Simulation summary

At the r2SCAN level, Sr3Au6Zn3AlGa2 (space group F222) (-1% biaxial strain in the (010) plane) shows a longest center-to-vertex distance in the Zn coordination polyhedron of 2.613 Å.

At the HSE06 level, CuZnGaS3 (space group C2221) shows a calculated energy gap of 2.38 eV.

According to r2SCAN, BaCa2Zn2Ga2 (space group R-3m) has a volume of 26.8 A^3/atom.

At the r2SCAN+rVV10 level, Pm-3m CsBr(110) on I-42d SiO2(100) shows a closest atomic contact across the interface of 2.23 Å.

At the r2SCAN level, IrPtSi2Zn4 (space group P-6m2, no. 187) shows a CIE L* of 72, a color coordinate a* of 0.00, a CIELAB b* of -1 and a CIELAB chroma C* of 1.

According to r2SCAN+rVV10 and r2SCAN, BaGeS4Si (space group P21/m, no. 11) has a ν of the strongest IR band of 486 1/cm, an intensity of the strongest IR band of 635 km/mol, a total integrated IR intensity of 2633 km/mol and a highest LO frequency of the IR-active modes of 580 1/cm.

At the r2SCAN level, Ca6MnN5 (space group P63/mcm, no. 193) shows a V_zz(Ca) of 3.84 ×10²¹ V/m², an asymmetry parameter of the electric field gradient at Ca of 0.07, a Ca quadrupolar coupling magnitude of 3.79 MHz, a highest zero-field quadrupole resonance frequency of the Ca nuclei of 0.811 MHz, a V_zz(Mn) of -1.36 ×10²¹ V/m² and an asymmetry parameter of the electric field gradient at Mn of 0.00.

According to r2SCAN, CuSnTi2 (space group P4/mmm, no. 123) has a shortest Cu–Sn distance of 2.82 Å and a Ti–Ti nearest-neighbor distance of 2.82 Å.